compound, space group, functional, convex hull distance ΔE_hull [meV atom⁻¹], crystal binding energy relative to isolated atoms [eV atom⁻¹], crystal density [g/cm³]
AgC12N2H8Cl, C2, r2SCAN+rVV10, 221, 5.25, 2.15